Computed values

Task: estimate the r2SCAN result for CaMg₃Zn (P2₁/m).
Answer: energy above the hull (EAH) 17 meV per atom, energy of cohesion 1.86 eV/atom, electronic density of states at the Fermi level N(E_F) 0.46 per eV per atom, bare Sommerfeld coefficient 5.45 mJ/(mol K²) and crystal density 2.44 g/cm3

Q: What does r2SCAN give for ZrSi (Pnma)?
A: The energy above the hull (EAH) is 0.0 meV per atom, the energy of cohesion is 6.16 eV/atom, the electronic density of states at the Fermi level N(E_F) is 0.28 per eV per atom, the bare Sommerfeld coefficient is 1.30 mJ/(mol K²) and the crystal density is 5.62 g/cm3.
Experiment gives ZrSi (phase not stated) a density of 5.654 g/cm³ (X-ray).